Computed values

| Compound | Space group | Method | Remark | Result |
|---|---|---|---|---|
| L12 Al₃Sc | Pm3̄m, no. 221 | DFT-HSE06 | - | computed Eg 0.00 eV |
| intermetallic TiVAl | C2/m, no. 12 | DFT-r2SCAN | - | 44 component of the elastic stiffness tensor in Voigt notation 31.5 GPa; 55 component of the elastic stiffness tensor in Voigt notation 88.4 GPa; 66 component of the elastic stiffness tensor in Voigt notation 120 GPa; 15 component of the elastic stiffness tensor in Voigt notation -10.1 GPa; 25 component of the elastic stiffness tensor in Voigt notation -3.1 GPa; 35 component of the elastic stiffness tensor in Voigt notation -3.3 GPa |
| intermetallic Rh₅AuIn₄ | P4/mmm, no. 123 | DFT-r2SCAN | - | V/N 16.3 Å³/atom |
| Hf2SnP | P63/mmc | DFT-r2SCAN | - | hafnium electric field gradient (Vzz) -3.06 ×10²¹ V/m²; hafnium electric field gradient (EFG) asymmetry parameter 0.00; unsigned quadrupole coupling constant (QCC) of Hf 249 MHz; highest nuclear quadrupole resonance frequency of hafnium 53.4 MHz; tin electric field gradient (Vzz) -20.0 ×10²¹ V/m²; tin electric field gradient (EFG) asymmetry parameter 0.00 |
| HfSe₂S | P2₁/m, no. 11 | DFT-r2SCAN | - | mass density 6.60 g/cc; energy relative to competing phases 6 meV/atom; E_coh 4.85 eV per atom |
| Cs₄CmO₄ | C2/m, no. 12 | r²SCAN+rVV10 | - | V/N 23.8 Å³/atom |
| Pt₂ZrSe₅Te | Cm, no. 8 | DFT-HSE06 | doubtful: it includes the strain energy of another functional's geometry | ΔHf -0.75 eV per atom |
| Mn2FeGe3 | Cmmm | DFT-r2SCAN | - | ΔHf -0.08 eV per atom |
| Sc₄PTe₄ | C2/m, no. 12 | DFT-r2SCAN | - | minimum optical phonon frequency ω_min at the Γ point (imaginary modes negative) 68.56 cm-1 |
| Ni₂MnIrO₈ (nickel manganese iridium oxide) | Cmmm, no. 65 | DFT-HSE06 | - | computed Eg 0.00 eV |
| LiMgGaF₆ (lithium magnesium gallium fluoride) | P4₂nm, no. 102 | DFT-HSE06 | - | computed Eg 8.76 eV |
| amorphous 63.3HfO₂–19Lu₂O₃–7.6La₂O₃–10.1SiO₂ (mol%) | - | r²SCAN+rVV10 | a learned potential made the glass | high-frequency dielectric constant 4.04; ε_static 17.7 |